Calculations on vanadium incorporated on the Zn sublattice in orthorhombic Sr$_{2}$ZnO$_{3}$ (#62) with r2SCAN with HSE06 band edges yield a zero phonon line (electron capture at charge +3) of 2.53 eV, a relaxation energy (electron capture at charge +3) of 1.12 eV, a mean phonon energy (electron capture at charge +3) of 79 meV and a lower bound on the Huang Rhys factor (electron capture at charge +3) of 14.2.
Calculations on rhombohedral NaTlO$_{2}$ (#166) with DFT-HSE06 yield a formation energy of -1.01 eV/atom.
Calculations on tetragonal La$_{3}$Pd$_{2}$Si$_{2}$N$_{3}$ (#139) with DFT-r2SCAN yield a states at the Fermi level of 0.39 per eV per atom.
Calculations on p-type carriers in tetragonal In$_{2}$AsP (#122) with r2SCAN+SOC (remark: The undoped crystal's own electrons and holes change the coefficient by 10 μV/K or more up to 10¹⁸ per cm³ at 600 K and up to 10¹⁹ at 900 K, and the second set's often at heavier doping and lower temperature too. Those values hang on the gap, and on giving electrons and holes the same relaxation time. r2SCAN usually makes a gap too narrow. HSE06 gives these bands a gap of 0.88 eV) yield a highest power factor over relaxation time (with a coefficient of at least 100 microvolt per K, 300 K) of 7.9 ×10¹⁰ W/(m K² s) and a highest power factor over relaxation time (with a coefficient of at least 100 microvolt per K, 600 K) of 35 ×10¹⁰ W/(m K² s).